| formula | space group | method | formation enthalpy [eV/atom] |
|---|---|---|---|
| Lu2PBr2 | P-3m1 | r²SCAN+rVV10 | -1.92 |
| potassium lanthanum fluoride (KLaF4) | R-3m | vdW-DF3-opt2 | -3.85 |
| orthorhombic lutetium chromite | - | HSE06 | -3.04 |
| Co3Sb4O6F6 | I-43m | r²SCAN | -1.80 |